{"formula": "tetragonal GaNbZn2", "sg": "P4/mmm", "xc": "r2SCAN meta-GGA", "bulk modulus [GPa]": 140}
{"formula": "triclinic C16H14ClNO3S", "sg": "P1", "xc": "r2SCAN+rVV10", "bulk over shear modulus": 2.75, "longitudinal sound speed [km/s]": 3.46, "transverse sound speed [km/s]": 1.71, "mean sound speed [km/s]": 1.92, "Debye temperature [K]": 267, "minimum lattice thermal conductivity [W/(m K)]": 0.83}